First-principles data

* monoclinic Ag₂La₅ (C2/c): r2SCAN field gradient Vzz (Ag) -4.29 ×10²¹ V/m², field gradient's asymmetry (Ag) 0.51
* monoclinic AuPd₆Ba₂Sb (C2/m): r2SCAN field gradient Vzz (Ba) -1.98 ×10²¹ V/m², field gradient's asymmetry (Ba) 0.78, quadrupole coupling size (Ba) 11.3 MHz, highest NQR line (Ba) 6.20 MHz, field gradient Vzz (Sb) -15.1 ×10²¹ V/m², field gradient's asymmetry (Sb) 0.53
* tetragonal CrFeN₂ (I4̄2d): r2SCAN field gradient Vzz (N) -0.37 ×10²¹ V/m², field gradient's asymmetry (N) 0.27, quadrupole coupling size (N) 0.184 MHz, highest NQR line (N) 0.150 MHz
* tetragonal MnVTa₂ (P4/mmm): r2SCAN field gradient Vzz (Ta) 2.75 ×10²¹ V/m², field gradient's asymmetry (Ta) 0.00, quadrupole coupling size (Ta) 211 MHz, highest NQR line (Ta) 45.2 MHz, field gradient Vzz (V) 1.45 ×10²¹ V/m², field gradient's asymmetry (V) 0.00
* cubic AgKCs₂F₆ (Fm3̄m): r2SCAN field gradient Vzz (F) 12.8 ×10²¹ V/m², field gradient's asymmetry (F) 0.00
* Sr2ScBi2 (Ibam): r2SCAN+rVV10 field gradient Vzz (Sr) 1.87 ×10²¹ V/m², field gradient's asymmetry (Sr) 0.10, quadrupole coupling size (Sr) 13.8 MHz, highest NQR line (Sr) 2.29 MHz, field gradient Vzz (Sc) -3.15 ×10²¹ V/m², field gradient's asymmetry (Sc) 0.61
* trigonal Pr₂TeS₂ (P3̄m1): r2SCAN+rVV10 field gradient Vzz (Te) -2.74 ×10²¹ V/m², field gradient's asymmetry (Te) 0.00, field gradient Vzz (S) -0.83 ×10²¹ V/m², field gradient's asymmetry (S) 0.00, quadrupole coupling size (S) 1.40 MHz, highest NQR line (S) 0.700 MHz
* monoclinic Al₁₁IrSr (C2/m): r2SCAN field gradient Vzz (Sr) -1.27 ×10²¹ V/m², field gradient's asymmetry (Sr) 0.06, quadrupole coupling size (Sr) 9.39 MHz, highest NQR line (Sr) 1.56 MHz